DFT results

| crystal | space group | method | ħω_p [eV] | rms electron group velocity at E_F [×10⁵ m/s] | figure of merit ρ_0λ [×10⁻¹⁶ Ω m²] | minimum plasma energy ħω_p [eV] | ħω_p (max) [eV] | ρ_0λ along the best axis [×10⁻¹⁶ Ω m²] |
|---|---|---|---|---|---|---|---|---|
| Ca3AgAu3 | Imm2 | r²SCAN | 4.29 | 6.32 | 18.5 | 3.59 | 4.95 | 15.2 |